Simulation summary

Formula  Space group  System  Functional  Remark  Result
Sc3Zr2NbN6  C2/m  -  DFT (r2SCAN)  -  avg. Bader charge (Sc) 1.80 e; avg. Bader charge (Zr) 2.10 e; avg. Bader charge (Nb) 1.83 e; avg. Bader charge (N) -1.91 e
CsCuSe4  P212121  -  r2SCAN+rVV10  -  Cu NQCC (absolute value) 13.1 MHz; highest Cu NQR frequency 6.81 MHz
MgGe2O5  P-1  Ge_i, under the most favorable growth conditions for the defect  r2SCAN with HSE06 band edges  -  E_form at the VBM (q = +4) -6.59 eV; E_form at the VBM (q = +2) -0.83 eV; E_form at the VBM (q = +1) 3.23 eV; E_form at the VBM (q = 0) 6.18 eV
calcium metasilicate  C2/c  -  DFT (r2SCAN)  -  C11 164 GPa; C12 69.5 GPa; C13 43.9 GPa; C22 134 GPa; C23 53.9 GPa; C33 241 GPa
BaZnAs2  I4/mmm  -  r2SCAN+rVV10  -  Ba-5d N(EF) per eV per Ba atom 0.19; Zn-3d N(EF) per eV per Zn atom 0.001; As-4s N(EF) per eV per As atom 0.002; As-4p N(EF) per eV per As atom 0.15
Y2MnSi2  C2/m  neutral Si-on-Mn antisite, 30-atom cell  hybrid DFT (HSE06)  -  DOS near EF (about ±0.4 eV) 0.328 states/eV per atom; spin polarisation near the Fermi level 3.56 %; total spin magnetic moment of the cell 4.29 Bohr magnetons; maximum atom-resolved spin moment 3.756 Bohr magnetons
hexagonal boron nitride  -  hole transport  HSE06 + spin-orbit coupling  -  maximum power factor per unit relaxation time (PF/τ) at 300 K 35 ×10¹⁰ W/(m K² s); maximum power factor per unit relaxation time (PF/τ) at 600 K 73 ×10¹⁰ W/(m K² s); maximum power factor per unit relaxation time (PF/τ) at 900 K 110 ×10¹⁰ W/(m K² s)
uranium oxysulphide  P4/nmm  As_S, site fraction 1/8  PET-OMat-S (machine-learned potential)  -  substitution energy 1.81 eV
BaRh3In2  P6/mmm  -  DFT (r2SCAN)  -  Vzz at the In nucleus -17.3 ×10²¹ V/m²; asymmetry parameter η of the In EFG tensor 0.00; In NQCC (absolute value) 322 MHz; highest In NQR frequency 53.7 MHz
NiPt6Cu5  P2/m  -  DFT (r2SCAN)  -  number of 3d electrons per nickel atom in filled states 8.6; normalized first moment of the occupied Ni 3d projected density of states about EF -2.25 eV; number of 5d electrons per platinum atom in filled states 9.1; normalized first moment of the occupied Pt 5d projected density of states about EF -3.14 eV; number of 3d electrons per copper atom in filled states 9.7; normalized first moment of the occupied Cu 3d projected density of states about EF -2.39 eV
TiReGe  P-62m  -  DFT (r2SCAN)  -  bulk modulus B 222 GPa
Ti2.5Sc2.5Ge4  Pnma  disordered solid solution  DFT (r2SCAN)  -  mixing energy per atom (ΔE_mix) 51.9 meV per atom; ΔH_mix/[x(1 − x)] 0.374 eV per shared site; net spin moment ms 0.12 μB per atom; density 5.41 g/cm^3; relative excess volume V^E/V_Vegard 0.0 %
Zr4GaP  P4/mcc  -  DFT (r2SCAN)  -  Vzz at the Zr nucleus 4.18 ×10²¹ V/m²; asymmetry parameter η of the Zr EFG tensor 0.07; Zr NQCC (absolute value) 17.8 MHz; highest Zr NQR frequency 5.34 MHz; Vzz at the Ga nucleus 6.19 ×10²¹ V/m²; asymmetry parameter η of the Ga EFG tensor 0.00
OsGaIn  I4mm  -  DFT-PBEsol  -  ΔEf 0.14 eV atom⁻¹
InB3As2Sb2  P-4m2  -  PET-MAD-S 1.6 (machine-learned potential)  without LO-TO splitting  highest Γ-point phonon frequency 622 1/cm
MgCd3S2Se2  R3m  -1% isotropic strain within the (0001) plane  DFT (r2SCAN)  -  frequency of the lowest Γ-point optical mode (negative values denote imaginary frequencies) 53.50 1/cm